DFT results

| Crystal | Space group | System | Method | Result |
|---|---|---|---|---|
| Ti3NbRu2 | P4/mmm, tetragonal | in the Ti3NbCo2 lattice | PBEsol | electronic DOS in a window of about ±0.2 eV centered on the Fermi energy 0.584 states/eV per atom; shear modulus (VRH average) 99.86 GPa; Young's modulus E in the Hill approximation 264.3 GPa; elastic modulus C11 431.7 GPa; elastic modulus C12 189.0 GPa; elastic modulus C13 169.8 GPa |
| TaNbCo2Si4 | P-4m2, tetragonal | - | HSE06 | electronic DOS in a window of about ±0.2 eV centered on the Fermi energy 0.498 states/eV per atom |